Calculated properties

Crystal  Symmetry  Case  Theory  Formation energy [eV per atom]
monoclinic Ca3K2Cl8  C2/m  -  r2SCAN+rVV10  -2.65
orthorhombic GaHg2CsSe4  I222  -  SCAN+rVV10  -0.65
monoclinic GaMg2SbN4  Pc  -  r2SCAN  -0.58
hexagonal Sn2Ti6Si  P-62m  -  r2SCAN  -0.51
tetragonal ordered CuIn0.5Ga0.5Se2  I-42m  -  PBEsol+D3(BJ)  -0.37
tetragonal Rh2LaGeP  P4/nmm  -  r2SCAN  -1.08
Na2AgCuF8  P-1  -  r2SCAN  -1.99
BaBePH  P3m1  -  r2SCAN  -0.81
cubic InNiIrSc  F-43m  -  PBEsol  -0.53
LiAg5In2Al4Se12  I-4  -  PBEsol  -0.59
monoclinic Ca2OCl2  C2/c  -  r2SCAN  -2.92
tetragonal W2Ta3Sb  P4/nmm  -  r2SCAN+rVV10  -0.07
ZrTe1.5Se1.5  P21/m  random solid solution  r2SCAN+rVV10  -1.01
hexagonal Sn3Mg2O8  P63mc  -  r2SCAN  -2.15
Rb4Bi4O11F  I4/mmm  -  r2SCAN+rVV10  -1.42
triclinic C8H10Cl6Mo2O5S  P-1  -  r2SCAN+rVV10  -0.65
GaSb4F13  I-4  -  r2SCAN  -2.38
hexagonal PtAgB  P-6m2  superlattice with 2/2 periodicity  LDA  0.22
monoclinic Lu4O5  Cc  -  r2SCAN  -3.51
monoclinic V4RbO10  C2/m  -  r2SCAN  -2.55
Ti2ZnN  P63/mmc  -  HSE06  -1.11
NbW2S3Te3  Cm  sheet, 1 layer  r2SCAN+rVV10  -0.56
c-Zr3N4  I-43d  -  rVV10  -1.58
orthorhombic MnBeCa2O5  Cmc21  -  r2SCAN+U  -2.78